We ran r²SCAN on Mg2Cu3Al (R-3m) and found that its volume of the conventional unit cell (hexagonal axes, 18 atoms) is 264.1 Å³.
We ran WC on cubic spinel zinc orthogermanate and found that its unit cell volume is 584.3 Å³ and its number of atoms in the cell is 56.
When HfVSi2 (Pmmm) is calculated with PET-OMat-S (machine-learned potential), the unit cell volume is 61.45 Å³, the number of formula units Z is 1 and the volume per atom is 15.36 Å³.
We ran GGA-PBEsol on Sr4Ag (I4/m) and found that its unit cell volume (Z = 2) is 419.7 Å³.
When CdBr3 (C2) is calculated with HSE, the unit cell volume is 660.7 Å³ and the number of atoms in the cell is 16.
When CaMgTi4O8 (Amm2) is calculated with HSE, the conventional cell volume (28 atoms) is 286.3 Å³.
When HfTiSnS6 (Cm) is calculated with r²SCAN+rVV10, the unit cell volume is 392.2 Å³, the number of formula units Z is 2 and the volume per atom is 21.79 Å³.
We ran r²SCAN on Sc2MgIr2Sb2 (R-3m) and found that its unit cell volume (hexagonal axes, 21 atoms) is 474.0 Å³.
When Sc3GaO (Pm-3m) is calculated with r²SCAN+rVV10, the unit cell volume (5 atoms) is 80.90 Å³.
We ran HSE on TaPt (P4/mmm) and found that its unit cell volume (Z = 1) is 32.10 Å³.
We ran r²SCAN on VCoGe (F-43m) and found that its cell volume (Z = 4) is 163.6 Å³.
When Cu2RuO3 (P21/m) is calculated with r²SCAN, the cell volume V is 267.8 Å³, the number of formula units Z is 4 and the volume per atom is 11.16 Å³.
When Hg3Mg5S7Se (P3m1) is calculated with GGA-PBEsol, the conventional cell volume (16 atoms) is 384.8 Å³ and the volume per atom is 24.05 Å³.
We ran DFT-LDA on In2CO (I-42d) and found that its cell volume V (16 atoms) is 255.1 Å³.
When Cu2Ga3Sn (Cmmm) is calculated with PET-OMAD-S (machine-learned potential), the unit-cell volume (Z = 2) is 198.5 Å³.
We ran HSE on KP3 (P1) and found that its volume of the conventional unit cell is 718.6 Å³, its number of atoms in the cell is 24 and its volume per atom is 29.94 Å³.